First-principles data

| Formula | Space group | Functional | Cell volume V [Å³] | Number of atoms in the cell |
|---|---|---|---|---|
| CaRhSi | Pnma, no. 62 | r²SCAN | 215.3 | 12 |